Computed values

compound & space group & case & measured & theory & remark & calculated bandgap [eV] \\
\hline
CsRbAgP & P21/m & - & - & HSE06 hybrid DFT & - & 1.66 \\
BiCdSb & P1 & - & - & HSE06 hybrid DFT & - & 0.00 \\
SrGa2O4 & P21/c & - & SrGa2O4 (phase not stated): optical gap 4.7 eV (optical absorption) & HSE06 hybrid DFT & - & 4.92 \\
S6Sr2Tl2U & C2/m & - & - & r2SCAN+rVV10 & - & 1.20 \\
ZrMo2O8 (zirconium(IV) molybdate) & C2 & - & - & r2SCAN+rVV10 & - & 1.81 \\
Cu2GePbS2Se2 & C2 & on the lattice of Cu2CdGeS2Se2 & - & DFT-LDA & - & 0.55 \\
CO2 (carbon dioxide) & P42/mnm & - & - & HSE06 hybrid DFT & - & 8.43 \\
KSmSeS & R3m & - & - & HSE06 hybrid DFT & 4f levels left out & 2.80 \\
InNp2Rh2 & P4/mbm & - & - & DFT-LDA & - & 0.00 \\
GaNbO4 & F-43m & on the lattice of AlNbO4 & - & HSE06 hybrid DFT & - & 6.70 \\
KY(SeO4)2 & C2/m & - & - & HSE06 hybrid DFT & - & 6.09 \\
TlSbF6 (thallium(I) hexafluoroantimonate) & R-3m & +3% shear strain between [1-100] and [11-20] & - & HSE06 hybrid DFT & - & 5.54 \\